Simulation summary

| Crystal | Space group | Functional | Calculated onset energy in excess of the band gap Eg [eV] | Energy at which direct absorption first reaches 10 per micrometre [eV] | Direct-transition absorption coefficient α(589 nm) [per μm] | Theoretical maximum power conversion efficiency of a 0.5 μm thick solar cell from direct absorption [%] |
|---|---|---|---|---|---|---|
| chalcopyrite ZnSnN2 | I-42d | r2SCAN shifted to the HSE06 gap | 0.01 | 2.25 | 9.2 | 32.7 |
| BiBa₂TlO₆ | C2/m, no. 12 | r2SCAN shifted to the HSE06 gap | 0.62 | 1.54 | 14 | 11.3 |
| TlSbO₄ | Cmmm, no. 65 | r2SCAN shifted to the HSE06 gap | 0.81 | 2.99 | 1.9 | 17.7 |
| C₁₃H₁₀O₃S₄ | P-1, no. 2 | r2SCAN+rVV10 shifted to the HSE06 gap | 0.04 | 1.36 | 0.64 | 25.6 |
| C13H8Br3CuN2O | Pc | r2SCAN+rVV10 shifted to the HSE06 gap | 0.01 | 3.54 | 0.00 | 9.4 |
| NaRb₂P | P6₃/mmc, no. 194 | r2SCAN+rVV10 shifted to the HSE06 gap | 0.26 | 2.08 | 11 | 23.4 |
| Al₃AsSe₃ | Cm, no. 8 | r2SCAN+rVV10 shifted to the HSE06 gap | 1.10 | 3.92 | 0.023 | 5.2 |
| tetragonal bismuth oxyiodide | - | r2SCAN shifted to the HSE06 gap + spin-orbit coupling | 0.25 | 2.62 | 0.52 | 17.5 |
| Al₂SrP₂ | P6₃/mmc, no. 194 | r2SCAN shifted to the HSE06 gap | 1.39 | 2.35 | 1.6 | 4.4 |
| AgLaP₂Se₆ | P-31c, no. 163 | r2SCAN+rVV10 shifted to the HSE06 gap | 0.23 | 2.93 | 0.00 | 11.6 |
| UPb₂Li₃Se₆ | C2/m, no. 12 | r2SCAN+rVV10 shifted to the HSE06 gap | 0.22 | 2.39 | 3.8 | 24.1 |
| K2CdPu3O12 | P2/c | r2SCAN shifted to the HSE06 gap | 0.04 | 3.42 | 0.00 | 8.7 |
| Mg5CrSe6 | C2/m | r2SCAN shifted to the HSE06 gap | 0.09 | 3.76 | 0.40 | 12.2 |
| K2PaUS6 | P4/mmm | r2SCAN+rVV10 shifted to the HSE06 gap | 0.01 | 1.87 | 20 | 28.6 |
| CdAgRbSe₂ | Cmme, no. 67 | r2SCAN+rVV10 shifted to the HSE06 gap | 0.69 | 3.42 | 0.00 | 4.8 |